First-principles data

We ran DFT-PBEsol on Li2PdO2 (Immm) and found that its unit cell volume (10 atoms) is 102.3 Å³.